First-principles data

1. (20-1)-oriented monoclinic Ga1 O4 V1 surface [C2/m], O-terminated, with V and O beneath: r2SCAN surface energy per unit area 0.83 J m⁻²